r2SCAN gives interstitial He in EuRu2P2 (space group I4/mmm) a change in total magnetic moment of the cell on adding one He atom of 0.14 μB.